C₁₄H₁₂O₃N₄ (space group P2₁, no. 4) (gap: HSE06, wavelength: 589, thickness: 500) was studied in r2SCAN+D4 with independent particles and HSE06's gap, where absorption reaches 1 per μm (remark: by direct transitions alone, 0.13 eV above the indirect gap), where its photon energy at which absorption reaches 1 per μm equals 2.63 eV.
Within r2SCAN with independent particles and HSE06's gap, where absorption reaches 1 per μm, Cu₂CdGeO₄ (space group P2/m, no. 10) (remark: by direct transitions alone, 1.05 eV above the indirect gap) is found to have a photon energy at which absorption reaches 1 per μm of 2.92 eV.
Within r2SCAN with independent particles and HSE06's gap, where absorption reaches 1 per μm, Ca3SbBO3 (space group P63/mmc) (remark: by direct transitions alone, 0.33 eV above the indirect gap) is found to have a photon energy at which absorption reaches 1 per μm of 3.22 eV.
Within r2SCAN with independent particles and HSE06's gap, where absorption reaches 1 per μm, CuPN2 (space group I-42d) (remark: by direct transitions alone, 0.55 eV above the indirect gap) is found to have a photon energy at which absorption reaches 1 per μm of 3.89 eV.
GaAsHI (space group P3m1) was studied in r2SCAN+rVV10 with independent particles and HSE06's gap, where absorption reaches 1 per μm, where its photon energy at which absorption reaches 1 per μm equals 1.11 eV.
Within r2SCAN with independent particles and HSE06's gap, where absorption reaches 1 per μm, SrGe₂O₅ (space group Pbam, no. 55) (remark: by direct transitions alone, 0.28 eV above the indirect gap) is found to have a photon energy at which absorption reaches 1 per μm of 4.49 eV.